First-principles data

melt-quenched amorphous Te<sub>66</sub>Sb<sub>27</sub>Ge<sub>7</sub> was studied in r2SCAN+rVV10 (remark: a learned potential made the glass), where its volumetric mass density equals 5.78 g/cm³.

melt-quenched amorphous SiO<sub>2</sub>–Al<sub>2</sub>O<sub>3</sub>–B<sub>2</sub>O<sub>3</sub> (59.2 mol% SiO<sub>2</sub>, 26.8 mol% Al<sub>2</sub>O<sub>3</sub>, 14.1 mol% B<sub>2</sub>O<sub>3</sub>) was studied in r2SCAN+rVV10 (remark: a learned potential made the glass), where its mass per unit volume equals 2.361 g/cm³, its Young's modulus E equals 77.311 GPa, its average cation coordination equals 3.947, its bond length averaged over all bonds equals 1.650 angstrom and its formation energy per atom equals -2.933 eV atom⁻¹.